DFT results

Formula & Symmetry & System & Method & Remark & Result & expt. \\
\hline
Sc$_{2}$MgAu$_{6}$ & C2/m, #12 & - & r2SCAN meta-GGA & - & energy above the convex hull 55 meV atom⁻¹; cohesive energy per atom 4.05 eV per atom; electronic density of states at the Fermi level N(E$_{F}$) 0.44 per eV per atom; band value of the electronic specific heat coefficient 9.36 mJ/(mol K²); crystallographic density D$_{x}$ 13.12 g/cc; energy of formation including the spin-orbit interaction -0.701 eV per atom & - \\
Co3Pd & - & (0001) film, about 8 Å thick, with Ni for the outermost Pd & PBEsol+DMFT & - & γ$_{el}$ 148.32 mJ/(mol K²) & - \\
MnPt5Zn2 & I4/mmm & - & r2SCAN meta-GGA & - & energy above the convex hull 32 meV atom⁻¹; cohesive energy per atom 4.86 eV per atom; electronic density of states at the Fermi level N(E$_{F}$) 0.59 per eV per atom; band value of the electronic specific heat coefficient 11.20 mJ/(mol K²); crystallographic density D$_{x}$ 16.49 g/cc; energy of formation including the spin-orbit interaction -0.515 eV per atom & - \\
NbPdTe5 & Pnma & - & r2SCAN+rVV10 & - & energy above the convex hull 0.0 meV atom⁻¹; cohesive energy per atom 3.80 eV per atom; electronic density of states at the Fermi level N(E$_{F}$) 0.28 per eV per atom; band value of the electronic specific heat coefficient 4.62 mJ/(mol K²); crystallographic density D$_{x}$ 7.20 g/cc; energy of formation including the spin-orbit interaction -0.409 eV per atom & - \\
MgZr$_{5}$Ru$_{6}$ & Immm, #71 & - & r2SCAN, harmonic, at constant volume & - & harmonic phonon specific heat C$_{ph}$ at 298 K using the r2SCAN functional 280 J/(mol K) & - \\
CoMn$_{8}$ & I4/mmm, #139 & - & PBEsol+DMFT & not the ground state & γ$_{el}$ 63.486 mJ/(mol K²) & - \\
ScPTe & Pmmn, #59 & - & r2SCAN+rVV10 & - & energy above the convex hull 78 meV atom⁻¹; cohesive energy per atom 4.52 eV per atom; electronic density of states at the Fermi level N(E$_{F}$) 0.34 per eV per atom; band value of the electronic specific heat coefficient 2.40 mJ/(mol K²); crystallographic density D$_{x}$ 5.00 g/cc; energy of formation including the spin-orbit interaction -1.101 eV per atom & - \\
Ti$_{5}$TaRu$_{6}$ & Immm, #71 & - & r2SCAN meta-GGA & - & energy above the convex hull 0.0 meV atom⁻¹; cohesive energy per atom 6.54 eV per atom; electronic density of states at the Fermi level N(E$_{F}$) 0.24 per eV per atom; band value of the electronic specific heat coefficient 6.8 mJ/(mol K²); crystallographic density D$_{x}$ 9.71 g/cc; energy of formation including the spin-orbit interaction -0.779 eV per atom & - \\
Rh$_{4}$Pd & Immm, #71 & - & PBEsol+DMFT & - & γ$_{el}$ 21.000 mJ/(mol K²) & - \\
Ti$_{5}$W & P$\bar{6}$2m, #189 & - & r2SCAN meta-GGA & - & energy above the convex hull 148 meV atom⁻¹; cohesive energy per atom 5.10 eV per atom; electronic density of states at the Fermi level N(E$_{F}$) 1.37 per eV per atom; band value of the electronic specific heat coefficient 19.38 mJ/(mol K²); crystallographic density D$_{x}$ 6.90 g/cc; energy of formation including the spin-orbit interaction 0.135 eV per atom & - \\
Nb$_{4}$N$_{5}$ & I4/m, #87 & - & r2SCAN, harmonic & - & vib. entropy (298 K, r2SCAN) 163.8 J/(mol K); max. phonon frequency at q = 0 (r2SCAN, without NAC) 650 cm⁻¹; r2SCAN imaginary soft-mode frequency (most negative value, 0 if none) 0 cm⁻¹; lowest zone-centre optical mode frequency calculated with r2SCAN (negative if imaginary) 126 cm⁻¹; r²SCAN mean phonon frequency 374 cm⁻¹; zero-point energy E$_{ZP}$ from r2SCAN phonons 69.5 meV atom⁻¹ & - \\
Hf$_{2}$BeGeTe & P$\bar{6}$m2, #187 & element: Ge & r2SCAN+rVV10, harmonic & - & band-edge frequency ratio f$_{upper}$/f$_{lower}$ of the first phononic bandgap calculated with r2SCAN (1 if no gap exists) 1.07; zero-point energy E$_{ZP}$ from r2SCAN phonons 42.5 meV atom⁻¹; vib. entropy (298 K, r2SCAN) 152.5 J/(mol K); centroid of the Ge-projected phonon DOS calculated with r2SCAN 216 cm⁻¹; r²SCAN average force constant of germanium 238 N/m; one-dimensional root-mean-square displacement of germanium at 0 K from r2SCAN 0.0359 Å & - \\
AgGaTeS & Cc, #9 & - & r2SCAN+rVV10 & - & entropy of lattice vibrations at 50 K 30.4 J/(mol K); entropy of lattice vibrations at 100 K 67.2 J/(mol K); entropy of lattice vibrations at 200 K 121.6 J/(mol K); entropy of lattice vibrations at 298 K 158.0 J/(mol K); entropy of lattice vibrations at 600 K 225.2 J/(mol K); entropy of lattice vibrations at 1000 K 276.0 J/(mol K) & - \\
MoRu$_{2}$ & C2/m, #12 & - & r2SCAN, harmonic & - & band-edge frequency ratio f$_{upper}$/f$_{lower}$ of the first phononic bandgap calculated with r2SCAN (1 if no gap exists) 1; zero-point energy E$_{ZP}$ from r2SCAN phonons 32.6 meV atom⁻¹; vib. entropy (298 K, r2SCAN) 92.4 J/(mol K) & - \\
AlPO4 & P-1 & - & r2SCAN, harmonic, at constant volume & - & harmonic phonon specific heat C$_{ph}$ at 298 K using the r2SCAN functional 89.4 J/(mol K) & AlPO4 (phase not stated): heat capacity = 93.2 J/(mol K) (single crystal, 298 K) \\
La6GaAl & I4/mmm & - & r2SCAN meta-GGA & - & energy above the convex hull 56 meV atom⁻¹; cohesive energy per atom 4.02 eV per atom; electronic density of states at the Fermi level N(E$_{F}$) 0.94 per eV per atom; band value of the electronic specific heat coefficient 17.76 mJ/(mol K²); crystallographic density D$_{x}$ 5.84 g/cc & - \\